DFT results

Calculations on BaGa2Se4 (I422, no. 97) (at 300 kelvin) with r2SCAN+rVV10 yield a wavenumber below which vibrational modes carry 50% of the heat current of 47 cm^-1 and a wavenumber below which vibrational modes carry 90% of the heat current of 133 cm^-1.

Calculations on K3SbS4 (Cmc21) (at 300 K) with r2SCAN+rVV10 yield a wavenumber below which vibrational modes carry 50% of the heat current of 47 cm^-1 and a wavenumber below which vibrational modes carry 90% of the heat current of 141 cm^-1.

With r²SCAN, we obtain for dibarium silicate (Ba2SiO4) (P2_1/m, no. 11) (at 300 kelvin) a wavenumber below which vibrational modes carry 50% of the heat current of 40 cm^-1 and a wavenumber below which vibrational modes carry 90% of the heat current of 233 cm^-1.

With r2SCAN+rVV10, we obtain for MgAsS3 (C2/m) (at 300 K) a wavenumber below which vibrational modes carry 50% of the heat current of 51 cm^-1 and a wavenumber below which vibrational modes carry 90% of the heat current of 134 cm^-1.